DFT (r2SCAN) predicts that Al₂Si₃₄C₃₅O (space group Pmm2, No. 25) has a unit-cell volume of 748.1 Å³ and a number of formula units Z of 1.
PBE+D3(BJ) predicts that Bi₄SbAs₃Se₆Te₆ (space group Pm, No. 6) has a unit-cell volume of 561.4 Å³, a number of formula units Z of 1 and a volume per atom of 28.07 Å³.
hybrid DFT (HSE06) predicts that FeTcO₃ (space group Pna2₁, No. 33) has a unit-cell volume (20 atoms) of 208.8 Å³.
DFT (r2SCAN) gives Gd2Si2O7 (space group C2/m) a unit-cell volume (Z = 2) of 296.1 Å³.
MACE-MPA-0 (machine-learned potential) predicts that Si₂N₂O (space group Cmc2₁, No. 36) has a unit-cell volume (20 atoms) of 243.9 Å³.
r2SCAN+rVV10 gives SnB₂O₃F₂ (space group P31m, No. 157) a unit-cell volume (8 atoms) of 81.76 Å³.
DFT (r2SCAN) gives SnSiO₄ (space group R3̄m, No. 166) a unit-cell volume (hexagonal axes) of 802.0 Å³ and a number of formula units Z of 6.
DFT (r2SCAN) predicts that Sc₂PtGe (space group P2₁/m, No. 11) has a unit-cell volume (Z = 2) of 152.7 Å³ and a volume per atom of 19.09 Å³.
PET-OMAD-S (machine-learned potential) gives ordered Cd₀.₇₅Hg₀.₂₅Te (space group P4̄3m, No. 215) a unit-cell volume of 274.8 Å³, a number of atoms in the cell of 8 and a volume per atom of 34.35 Å³.
rev-vdW-DF2 gives SrMgSi (space group P4/nmm) a unit-cell volume (6 atoms) of 152.8 Å³.
r2SCAN+rVV10 predicts that InHf₂ZrS₆ (space group Cm, No. 8) has a unit-cell volume of 468.2 Å³, a number of formula units Z of 2 and a volume per atom of 23.41 Å³.
hybrid DFT (HSE06) gives RbNaPb2Sb2 (space group Cm) a unit-cell volume (12 atoms) of 443.1 Å³ and a volume per atom of 36.93 Å³.